DFT results

PET-OMAD-S (machine-learned potential) predicts that SiC [P3m1] has a conventional cell volume of 103.5 Å³ and a number of formula units Z of 5.